Calculated properties

| Compound | Symmetry | Theory | Result |
|---|---|---|---|
| tetragonal Y2MnO4(AsO4) | I-4m2, no. 119 | r²SCAN+U | max. atomic-sphere spin moment ms 1.53 Bohr magnetons |
| triclinic La6MnBr10 | P-1, no. 2 | r²SCAN+rVV10 | max. atomic-sphere spin moment ms 3.25 Bohr magnetons |
| orthorhombic Mg5TiIn2 | Amm2, no. 38 | r2SCAN meta-GGA | max. atomic-sphere spin moment ms 1.51 Bohr magnetons |
| monoclinic CaCrO(AsO4) | C2/c, no. 15 | r²SCAN+U | max. atomic-sphere spin moment ms 2.29 Bohr magnetons; min E(other magnetic orders) − min E(altermagnetic orders) -1.9 meV per magnetic atom |
| RaEuF5 | C2/c | r2SCAN meta-GGA | max. atomic-sphere spin moment ms 5.90 Bohr magnetons |
| tetragonal VAu6In | P4/mmm, no. 123 | r2SCAN meta-GGA | max. atomic-sphere spin moment ms 2.65 Bohr magnetons |
| orthorhombic Mn3As | Cmcm, no. 63 | r2SCAN meta-GGA | max. atomic-sphere spin moment ms 4.00 Bohr magnetons |
| monoclinic Na3CrRh2Se6 | C2/m, no. 12 | r2SCAN meta-GGA | max. atomic-sphere spin moment ms 2.92 Bohr magnetons |
| orthorhombic MnSn2TeO8 | Cmmm, no. 65 | r²SCAN+U | max. atomic-sphere spin moment ms 4.08 Bohr magnetons |
| monoclinic Li3Ca2US6 | C2/m, no. 12 | r2SCAN meta-GGA | max. atomic-sphere spin moment ms 1.20 Bohr magnetons |
| monoclinic CuTiF6 | C2/c, no. 15 | r²SCAN+U | max. atomic-sphere spin moment ms 0.83 Bohr magnetons |
| monoclinic LaYFe2Si4 | Pm, no. 6 | r2SCAN meta-GGA | max. atomic-sphere spin moment ms 1.62 Bohr magnetons |
| monoclinic NiRh2Se4 | C2/m, no. 12 | r2SCAN meta-GGA | max. atomic-sphere spin moment ms 1.06 Bohr magnetons |
| VCoNi2 | Amm2 | r2SCAN meta-GGA | max. atomic-sphere spin moment ms 1.34 Bohr magnetons; min E(other magnetic orders) − min E(altermagnetic orders) -41 meV per magnetic atom |
| monoclinic Y2MnO2Se2 | C2/m, no. 12 | r2SCAN meta-GGA | max. atomic-sphere spin moment ms 3.91 Bohr magnetons |
| monoclinic SrMn(PO4)2 | C2/m, no. 12 | r²SCAN+U | max. atomic-sphere spin moment ms 2.54 Bohr magnetons |
| tetragonal Fe4AuAl5 | P4/mmm, no. 123 | r2SCAN meta-GGA | max. atomic-sphere spin moment ms 2.17 Bohr magnetons |
| orthorhombic Mg14VZn | Amm2, no. 38 | r2SCAN meta-GGA | max. atomic-sphere spin moment ms 2.98 Bohr magnetons |
| BaCoCl4 | I41/amd | r²SCAN+U+rVV10 | max. atomic-sphere spin moment ms 2.59 Bohr magnetons |
| tetragonal BaCo2N2 | I4/mcm, no. 140 | r2SCAN meta-GGA | max. atomic-sphere spin moment ms 0.53 Bohr magnetons |
| monoclinic Cs2PbPuSe4 | P2/m, no. 10 | r²SCAN+rVV10 | max. atomic-sphere spin moment ms 4.29 Bohr magnetons |
| K2ReBr4Cl2 | C2/m | r²SCAN+rVV10 | max. atomic-sphere spin moment ms 1.82 Bohr magnetons |
| rhombohedral CrRh4Ga3 | R-3m, no. 166 | r2SCAN meta-GGA | max. atomic-sphere spin moment ms 3.10 Bohr magnetons |
| monoclinic CsTi2Cl7 | P2/c, no. 13 | r²SCAN+U+rVV10 | max. atomic-sphere spin moment ms 0.79 Bohr magnetons; min E(other magnetic orders) − min E(altermagnetic orders) -2.5 meV per magnetic atom |